Simulation summary

We ran AMSET without the carriers' screening of phonons (r2SCAN's bands fitted to HSE06's, with spin-orbit coupling) on Au3AsS3 in R3c (temperature: 600, bands: hse06, carriers: electrons, doping: 19) and found that its Seebeck coefficient with 10¹⁹ electrons per cm³ at 600 K by AMSET is -434 μV/K, its peak power factor with electrons at 600 K by AMSET is 54.3 μW/(cm K²), its peak power factor with electrons at 600 K by AMSET along the best axis is 56.5 μW/(cm K²), its ratio of the best axis's peak power factor with electrons at 600 K by AMSET to the worst axis's at that doping is 1.1 and its peak figure of merit with electrons at 600 K for an assumed lattice is 1.74.